Calculations on amorphous (ZnO)0.66(HfO2)0.17(SnO2)0.17 with r²SCAN (remark: a learned potential made the glass) yield a static dielectric constant of 14.460.
Calculations on Mn6CaGe6 (space group P6/mmm) with r²SCAN yield a calcium electric field gradient (Vzz) of -1.17 ×10²¹ V/m², an EFG asymmetry (Ca) of 0.00, a magnitude of the Ca quadrupole coupling constant of 1.15 MHz, a highest Ca NQR frequency of 0.246 MHz, a manganese electric field gradient (Vzz) of -4.75 ×10²¹ V/m² and an EFG asymmetry (Mn) of 0.61.
Calculations on a Ge vacancy defect (VGe) in GeP2 (germanium diphosphide) (space group Pbam) (Wyckoff site 4h, x = 0.2, y = 0.77, z = 0.5) with r2SCAN+rVV10 with HSE06 band edges (remark: further charges may be stable) yield a zero-phonon energy for hole capture at a centre of charge -1 of 1.32 eV, a lattice reorganization energy λ (h⁺ capture, initial q = -1) of 0.17 eV, an average phonon energy ⟨ħω⟩ for hole trapping at a defect of charge -1 of 31 meV, a lower bound on the Huang–Rhys factor S for hole capture in charge state -1 of 5.4, a ΔEb (classical, nonradiative hole capture, q = -1) of 1.99 eV and a PL band maximum ħω_max for radiative capture of a VBM hole in charge state -1 of 1.15 eV.
With r2SCAN+U, we obtain for Fe2O4B warwickite (space group P21/c) a mean Bader atomic volume of iron of 8.6 Å3, a mean Bader atomic volume of boron of 1.6 Å3 and a mean Bader atomic volume of oxygen of 12.7 Å3.